DFT results

Q: What does PBE0 give for the (Si_Hf + Va_Hf) complex in o-HfO₂ (Pca2₁, #29) (remark: the host may rearrange around Si_Hf–v_Hf(-2); v_Hf can rearrange into a lower defect)?
A: The pairing energy (> 0 is attractive) for (Si_Hf–Va_Hf)²⁻ formed from Si_Hf⁰ + Va_Hf²⁻ is 1.24 eV.